DFT results

[r²SCAN+D3(BJ)] C8H12S4 (P-1, triclinic), at a pressure of 1 GPa (remark: doubtful): CBM effective mass = 2.04 m₀
[r2SCAN] Bi2Pd(SeO3)4 (P21/c): CBM effective mass = 6.10 m₀
[LDA] BiSbIn2O6 (R3): CBM effective mass = 1.33 m₀
[TASK] InCdLiSe3 (Cm, monoclinic), ε_biax = +3% in the (010) plane: CBM effective mass = 0.26 m₀
[HSE06+D3] C3Cl3N3 (C2/c, monoclinic), at a pressure of 2 GPa: CBM effective mass = 1.98 m₀
[PBEsol] Hf2Ge2TiO10 (R3m, rhombohedral), in the Hf2Zr2TiO10 lattice: CBM effective mass = 0.76 m₀
[r2SCAN] In2MgCu2S5 (Cm, monoclinic): CBM effective mass = 0.16 m₀
[r²SCAN+U] NiMg7Si4O16 (P-1, triclinic): CBM effective mass = 43.00 m₀
[r²SCAN+rVV10] C8H18N3OP (P-1, triclinic): CBM effective mass = 1.70 m₀
[r2SCAN] Ag3Ca2AsO6 (C2/m, monoclinic): CBM effective mass = 0.48 m₀
[HSE12] perfluoropentacene (C22F14) (P2_1/c, monoclinic): CBM effective mass = 3.04 m₀
[PBEsol] kesterite ZnAg2SiS4: CBM effective mass = 0.19 m₀
[r2SCAN] Rb3Ba2PaO6 (C2/m): CBM effective mass = 3.90 m₀
[r²SCAN+U] Ni2MnGeO6 (R3): CBM effective mass = 2.10 m₀
[HSE06] SnLa2SrO6 (R-3, rhombohedral): CBM effective mass = 0.45 m₀
[PBEsol] Rb4O8ICl3 (Imm2), +1% uniaxial strain along [010] (remark: doubtful): CBM effective mass = 0.83 m₀